Computed values

[r²SCAN+rVV10] Pt2SeS3 [R-3m]: unit cell volume (hexagonal axes) = 740.9 Å³, number of formula units Z = 6
[PBEsol] Y2IrNi [Fm-3m]: unit-cell volume (Z = 4) = 304.7 Å³
[BLYP] CsCdAuS2 [Cmme]: unit-cell volume (Z = 4) = 667.2 Å³
[PBEsol] fluorite-type tin(IV) oxide: cell volume V = 131.8 Å³, number of atoms in the cell = 12